DFT results

At the r2SCAN level, Mg3HfCo8 in R3m shows a total magnetic moment of 12.05 μB per formula unit. According to r2SCAN, KLiZnO₂ in C2/m has a total magnetic moment of 0.00 μB per formula unit.